Simulation summary

ordered Ga0.5Al0.5N (space group P3m1, trigonal) / LDA / unit-cell volume 42.77 Å³ / number of atoms in the cell 4 / volume per atom 10.69 Å³
PtSn2S5Se (space group P3m1) / r2SCAN+D3(BJ) / cell volume 198.8 Å³ / number of formula units Z 1
GaSnTaO6 (space group P42nm, tetragonal) / r2SCAN / unit cell volume (18 atoms) 202.9 Å³ / volume per atom 11.27 Å³
HfZrTaTe4Se2 (space group Cm, monoclinic) / r2SCAN+D3(BJ) / conventional cell volume (Z = 2) 501.2 Å³ / volume per atom 27.84 Å³
AuRhTeO6 (space group P-31c, trigonal) / r2SCAN / unit cell volume (18 atoms) 214.4 Å³ / volume per atom 11.91 Å³
Ti5Re3 (space group Pmm2, orthorhombic) / r2SCAN / unit cell volume (8 atoms) 125.7 Å³
Gd2(C2O4)(HPO3)2·4H2O (space group P-1) / r2SCAN / cell volume 319.8 Å³ / number of atoms in the cell 30
RuNi2AgAl4 (space group P4/mmm, tetragonal) / LDA / unit-cell volume 102.3 Å³ / number of atoms in the cell 8
Ag3InSn2 (space group Cmcm, orthorhombic) / PET-MAD-S 1.6 (machine-learned potential) / conventional cell volume (24 atoms) 537.5 Å³
ordered Ga0.25Sc0.75N (space group C2/m, monoclinic) / PBEsol / unit cell volume (16 atoms) 172.2 Å³
TiSnS3Te (space group P3m1, trigonal) / LDA / unit cell volume (6 atoms) 131.1 Å³
NiAgRuCu2Al5 (space group Cm) / r2SCAN / cell volume (20 atoms) 287.1 Å³
Ag2Cu3In (space group Cm, monoclinic) / PBEsol / unit cell volume (12 atoms) 177.2 Å³ / volume per atom 14.77 Å³
Y2InAlN4 (space group P3m1, trigonal) / LDA / unit cell volume 121.0 Å³ / number of formula units Z 1 / volume per atom 15.12 Å³
Cu2SeSO8 (space group Amm2, orthorhombic) / SevenNet-0 (machine-learned potential) / conventional cell volume 291.6 Å³ / number of formula units Z 2
UZr3N4 (space group R-3m, rhombohedral) / r2SCAN / cell volume V (hexagonal axes) 304.3 Å³ / number of formula units Z 3 / volume per atom 12.68 Å³
ordered Al0.5Ga0.5Cl3 (space group C2, monoclinic) / PET-MAD-S 1.6+D3(BJ) (machine-learned potential) / unit cell volume (16 atoms) 358.8 Å³
Ce2ThPu3P6 (space group C2/m, monoclinic) / r2SCAN / volume of the conventional unit cell (24 atoms) 589.0 Å³
gamma-germanium nitride (space group Fd-3m, cubic) / PBE / volume of the conventional unit cell (56 atoms) 574.7 Å³
seleninyl fluoride (SeOF2) (space group P1, triclinic) / PET-OMat-S+D3(BJ) (machine-learned potential) / volume of the conventional unit cell 70.72 Å³ / number of atoms in the cell 4
V2NbTa2C5 (space group I4/mmm) / r2SCAN / unit cell volume 207.9 Å³ / number of formula units Z 2
akimotoite (MgSiO3) (space group R-3) / PW91 / unit cell volume (hexagonal axes, 30 atoms) 273.9 Å³
Mn2FeGa (space group P4/mmm, tetragonal) / HISS (remark: doubtful: it relaxed to a cell whose proportions differ from the given one's by over 8%) / conventional cell volume 61.56 Å³ / number of atoms in the cell 4
C16H15N3 (space group P-1, triclinic) / r2SCAN+rVV10 / volume of the unit cell (68 atoms) 594.3 Å³